Formula & Space group & Method & Result \\
\hline
Ni3Ga & I4/mmm & DFT-r2SCAN & unscreened Drude plasma frequency ħω_p 5.15 eV; minimum Drude plasma frequency over polarization directions 4.57 eV; energy of the lowest plasmon mode 17.19 eV; −ε$_{1}$/ε$_{2}$ at 633 nm 0.61; percentage of solar radiation absorbed by an opaque slab 34 %; T$_{lum}$ (film thickness 10 nm) 25 % \\
3R-tantalum carbosulfide & R$\bar{3}$m, No. 166 & r2SCAN+rVV10 & unscreened Drude plasma frequency ħω_p 4.22 eV; minimum Drude plasma frequency over polarization directions 1.58 eV; energy of the lowest plasmon mode 1.89 eV; spectral width of the transmission window above the plasmon 0.00 eV; percentage of solar radiation absorbed by an opaque slab 51 %; T$_{lum}$ (film thickness 10 nm) 59 % \\
Ca$_{2}$PdGa$_{6}$ & C2/m, No. 12 & DFT-r2SCAN & unscreened Drude plasma frequency ħω_p 4.83 eV; minimum Drude plasma frequency over polarization directions 4.53 eV; energy of the lowest plasmon mode 13.41 eV; −ε$_{1}$/ε$_{2}$ at 633 nm 0.29; percentage of solar radiation absorbed by an opaque slab 34 %; T$_{lum}$ (film thickness 10 nm) 18 % \\
MoFe2Rh5 & I4/mmm & DFT-r2SCAN & unscreened Drude plasma frequency ħω_p 3.55 eV; minimum Drude plasma frequency over polarization directions 2.15 eV; energy of the lowest plasmon mode 9.21 eV; −ε$_{1}$/ε$_{2}$ at 633 nm 0.24; percentage of solar radiation absorbed by an opaque slab 28 %; T$_{lum}$ (film thickness 10 nm) 7 % \\
NbPtSe$_{4}$ & Cm, No. 8 & r2SCAN+rVV10 & unscreened Drude plasma frequency ħω_p 2.14 eV; minimum Drude plasma frequency over polarization directions 1.08 eV; energy of the lowest plasmon mode 8.61 eV; percentage of solar radiation absorbed by an opaque slab 61 %; T$_{lum}$ (film thickness 10 nm) 41 %; width of the hyperbolic region 0.01 eV \\
Sr2BiTe & Cmcm & r2SCAN+rVV10 & unscreened Drude plasma frequency ħω_p 2.31 eV; minimum Drude plasma frequency over polarization directions 0.99 eV; energy of the lowest plasmon mode 1.16 eV; spectral width of the transmission window above the plasmon 0.11 eV; percentage of solar radiation absorbed by an opaque slab 69 %; T$_{lum}$ (film thickness 10 nm) 50 % \\
CaPdAuGa2 & P4/nmm & DFT-r2SCAN & unscreened Drude plasma frequency ħω_p 4.73 eV; minimum Drude plasma frequency over polarization directions 3.15 eV; energy of the lowest plasmon mode 11.98 eV; −ε$_{1}$/ε$_{2}$ at 633 nm 0.89; percentage of solar radiation absorbed by an opaque slab 30 %; T$_{lum}$ (film thickness 10 nm) 31 % \\
Zr$_{3}$RuN & Cmcm, No. 63 & DFT-r2SCAN & unscreened Drude plasma frequency ħω_p 2.67 eV; minimum Drude plasma frequency over polarization directions 1.73 eV; energy of the lowest plasmon mode 13.97 eV; percentage of solar radiation absorbed by an opaque slab 44 %; T$_{lum}$ (film thickness 10 nm) 25 %; width of the hyperbolic region 0.00 eV \\
Ag$_{3}$Au$_{4}$In$_{2}$ & C2/m, No. 12 & DFT-r2SCAN & unscreened Drude plasma frequency ħω_p 7.96 eV; minimum Drude plasma frequency over polarization directions 7.56 eV; −ε$_{1}$/ε$_{2}$ at 633 nm 1.7; percentage of solar radiation absorbed by an opaque slab 19 %; T$_{lum}$ (film thickness 10 nm) 34 %; width of the hyperbolic region 0.00 eV \\
Mn$_{2}$TaSi & Fm$\bar{3}$m, No. 225 & DFT-r2SCAN & unscreened Drude plasma frequency ħω_p 3.16 eV; energy of the lowest plasmon mode 0.80 eV; spectral width of the transmission window above the plasmon 0.00 eV; percentage of solar radiation absorbed by an opaque slab 50 %; T$_{lum}$ (film thickness 10 nm) 14 %; mean ε2 over 800–2500 nm (interband only, no Drude term) 6.6 \\
Sc$_{3}$IrZn & Cmcm, No. 63 & DFT-r2SCAN & unscreened Drude plasma frequency ħω_p 2.44 eV; minimum Drude plasma frequency over polarization directions 1.81 eV; energy of the lowest plasmon mode 13.34 eV; −ε$_{1}$/ε$_{2}$ at 633 nm 0.29; percentage of solar radiation absorbed by an opaque slab 45 %; T$_{lum}$ (film thickness 10 nm) 41 % \\
V3Ir7 & C2/m & DFT-r2SCAN & unscreened Drude plasma frequency ħω_p 4.23 eV; minimum Drude plasma frequency over polarization directions 3.83 eV; percentage of solar radiation absorbed by an opaque slab 32 %; T$_{lum}$ (film thickness 10 nm) 8 %; width of the hyperbolic region 0.00 eV; mean ε2 over 800–2500 nm (interband only, no Drude term) 64 \\
Y2Ni2Zn15 & R-3m & DFT-r2SCAN & unscreened Drude plasma frequency ħω_p 3.89 eV; minimum Drude plasma frequency over polarization directions 3.44 eV; energy of the lowest plasmon mode 13.31 eV; −ε$_{1}$/ε$_{2}$ at 633 nm 0.40; percentage of solar radiation absorbed by an opaque slab 34 %; T$_{lum}$ (film thickness 10 nm) 25 % \\
Ti$_{3}$Ni$_{3}$Pt$_{2}$ & Pmmm, No. 47 & DFT-r2SCAN & unscreened Drude plasma frequency ħω_p 3.81 eV; minimum Drude plasma frequency over polarization directions 3.11 eV; energy of the lowest plasmon mode 12.21 eV; percentage of solar radiation absorbed by an opaque slab 40 %; T$_{lum}$ (film thickness 10 nm) 15 %; width of the hyperbolic region 0.00 eV \\
LaNi2P2 & I4/mmm & DFT-r2SCAN & unscreened Drude plasma frequency ħω_p 4.44 eV; minimum Drude plasma frequency over polarization directions 4.31 eV; energy of the lowest plasmon mode 16.41 eV; percentage of solar radiation absorbed by an opaque slab 43 %; T$_{lum}$ (film thickness 10 nm) 40 %; width of the hyperbolic region 0.00 eV \\
Ca$_{3}$AuSn$_{3}$Bi$_{2}$ & P$\bar{6}$2m, No. 189 & r2SCAN+rVV10 & unscreened Drude plasma frequency ħω_p 4.55 eV; minimum Drude plasma frequency over polarization directions 3.57 eV; energy of the lowest plasmon mode 11.46 eV; percentage of solar radiation absorbed by an opaque slab 41 %; T$_{lum}$ (film thickness 10 nm) 23 %; width of the hyperbolic region 0.00 eV \\
LaAgAu & P$\bar{6}$m2, No. 187 & DFT-r2SCAN & unscreened Drude plasma frequency ħω_p 4.76 eV; minimum Drude plasma frequency over polarization directions 4.00 eV; energy of the lowest plasmon mode 10.57 eV; −ε$_{1}$/ε$_{2}$ at 633 nm 0.98; percentage of solar radiation absorbed by an opaque slab 34 %; T$_{lum}$ (film thickness 10 nm) 41 % \\
Y5SbS4 & Immm & DFT-r2SCAN & unscreened Drude plasma frequency ħω_p 5.09 eV; minimum Drude plasma frequency over polarization directions 4.09 eV; energy of the lowest plasmon mode 17.03 eV; −ε$_{1}$/ε$_{2}$ at 633 nm 1.2; percentage of solar radiation absorbed by an opaque slab 39 %; T$_{lum}$ (film thickness 10 nm) 76 % \\
Mg$_{2}$Pd$_{2}$Ga$_{3}$ & C2/m, No. 12 & DFT-r2SCAN & unscreened Drude plasma frequency ħω_p 5.59 eV; minimum Drude plasma frequency over polarization directions 4.40 eV; energy of the lowest plasmon mode 14.45 eV; −ε$_{1}$/ε$_{2}$ at 633 nm 0.38; percentage of solar radiation absorbed by an opaque slab 33 %; T$_{lum}$ (film thickness 10 nm) 23 % \\
TaNbSi4 & C2/m & DFT-r2SCAN & unscreened Drude plasma frequency ħω_p 5.57 eV; minimum Drude plasma frequency over polarization directions 4.80 eV; energy of the lowest plasmon mode 20.46 eV; percentage of solar radiation absorbed by an opaque slab 47 %; T$_{lum}$ (film thickness 10 nm) 23 %; width of the hyperbolic region 0.00 eV \\
ScZrF6 & Fm-3m & DFT-r2SCAN & unscreened Drude plasma frequency ħω_p 2.06 eV; energy of the lowest plasmon mode 1.55 eV; interband absorption onset energy 8.10 eV; spectral width of the transmission window above the plasmon 6.55 eV; percentage of solar radiation absorbed by an opaque slab 73 %; T$_{lum}$ (film thickness 10 nm) 100 % \\
CaCu$_{3}$Ni$_{4}$O$_{12}$ & Im$\bar{3}$, No. 204 & r2SCAN+U & unscreened Drude plasma frequency ħω_p 2.68 eV; percentage of solar radiation absorbed by an opaque slab 59 %; T$_{lum}$ (film thickness 10 nm) 52 %; mean ε2 over 800–2500 nm (interband only, no Drude term) 16 \\
MgAg12Al6 & R-3 & DFT-r2SCAN & unscreened Drude plasma frequency ħω_p 5.56 eV; minimum Drude plasma frequency over polarization directions 5.34 eV; energy of the lowest plasmon mode 9.32 eV; −ε$_{1}$/ε$_{2}$ at 633 nm 0.85; percentage of solar radiation absorbed by an opaque slab 24 %; T$_{lum}$ (film thickness 10 nm) 23 % \\
Sc$_{4}$NiGa & P2$_{1}$/m, No. 11 & DFT-r2SCAN & unscreened Drude plasma frequency ħω_p 1.98 eV; minimum Drude plasma frequency over polarization directions 1.83 eV; energy of the lowest plasmon mode 13.26 eV; −ε$_{1}$/ε$_{2}$ at 633 nm 0.02; percentage of solar radiation absorbed by an opaque slab 46 %; T$_{lum}$ (film thickness 10 nm) 30 % \\